Computed values

r2SCAN meta-GGA predicts that Sr₂P₂O₇ (strontium diphosphate) in Pnma, No. 62 has a density of 3.65 g/cm³. Experimentally, Sr2P2O7 (α, Pna21) has a density of 3.65 g/cm³ (X-ray).
HSE06 hybrid DFT gives TiCu₃Cl₂F₆ in C2/m, No. 12 a sizes of the largest moments within atomic spheres (Cu) of 0.85 μB.
SevenNet-l3i5 (machine-learned potential) gives GaScO₃ in C2/c, No. 15 a shear modulus (Hill average) of 62.85 GPa, a Young's modulus (Hill average) of 165.2 GPa, a Poisson's ratio (Hill average) of 0.314, a longitudinal speed of sound in a polycrystal of 7.214 km/s, a transverse speed of sound in a polycrystal of 3.756 km/s and an elastic Debye temperature of 544.6 K.
r2SCAN meta-GGA predicts that Taᵢ diffusion in wurtzite zinc(II) oxide (5+ charge state) (remark: In r2SCAN a form with the displaced host atom further from the guest, or the host further rearranged, lies up to 0.8 eV below the lowest compact form) has a migration barrier (within the (0 0 1) plane) of 1.23 eV and a upper bound on the migration barrier (in all three dimensions) of 1.44 eV.
r2SCAN+rVV10 predicts that a random alloy of Hg0.114Zn0.886Te in F-43m has a volume of 29 Å³/atom.
r2SCAN meta-GGA gives Rh₅TiSc₆ in Cmmm, No. 65 a states at the Fermi level of 0.37 per eV per atom.
r2SCAN meta-GGA predicts that AlZn₂AgO₄ in I-42m, No. 121 has a bulk modulus of 140 GPa.
HISS gives RhAs (rhodium monoarsenide) in P6₃/mmc, No. 194 (at the lattice parameters of RhSb) a lowest optical phonon at the zone centre (negative if imaginary) of -66.29 cm⁻¹.
r2SCAN meta-GGA gives cubic Laves phase Ir₂La (at the lattice parameters of NdIr₂) a lowest optical phonon at the zone centre (negative if imaginary) of 56.31 cm⁻¹.
r2SCAN+rVV10 predicts that MgHg3Te4 in I-42m has a formation energy of -0.4 eV/atom.
r2SCAN meta-GGA gives perovskite AlTi₃C an electrons per atom (filled shells, Ti 3d) of 2.9, a band centre from the Fermi level (filled shells, Ti 3d) of -2.22 eV, an electrons per atom (filled shells, Al 3p) of 2.6, a band centre from the Fermi level (filled shells, Al 3p) of -2.47 eV, an electrons per atom (filled shells, C 2p) of 3.4 and a band centre from the Fermi level (filled shells, C 2p) of -3.87 eV.
r2SCAN+U gives Co₃TiP₄O₁₆ in Pm, No. 6 a formation energy of -2.2 eV/atom.